{"formula": "KV3O8", "sg": "P21/m", "xc": "r2SCAN+rVV10", "unit cell volume (24 atoms) [Å³]": 307.0}
{"formula": "monoclinic TiSiN2O", "sg": "Cm, No. 8", "xc": "PBEsol", "volume of the conventional unit cell (Z = 4) [Å³]": 261.0, "volume per atom [Å³]": 13.05}
{"formula": "rhombohedral Pa2Ti", "sg": "R-3m, No. 166", "xc": "optB86b-vdW", "unit-cell volume (hexagonal axes) [Å³]": 197.9, "number of atoms in the cell": 9}
{"formula": "rhombohedral RbLuMg2Se4", "sg": "R-3m, No. 166", "xc": "r2SCAN+rVV10", "unit-cell volume (hexagonal axes) [Å³]": 663.8, "number of atoms in the cell": 24, "volume per atom [Å³]": 27.66}
{"formula": "tetragonal V2MnIr2Ru", "sg": "I4mm, No. 107", "xc": "HISS", "remark": "doubtful", "conventional cell volume (24 atoms) [Å³]": 337.1}
{"formula": "Hf2GaSb3", "sg": "P-4m2", "xc": "PET-OMat-S (machine-learned potential)", "unit cell volume [Å³]": 134.2, "number of atoms in the cell": 6}
{"formula": "Cs2MgGeTe4", "sg": "Fddd", "xc": "r2SCAN+rVV10", "unit cell volume [Å³]": 2675, "number of atoms in the cell": 64, "volume per atom [Å³]": 41.79}
{"formula": "TbSmNi17", "sg": "R3m", "xc": "PBE", "unit cell volume (hexagonal axes) [Å³]": 716.5, "number of atoms in the cell": 57, "volume per atom [Å³]": 12.57}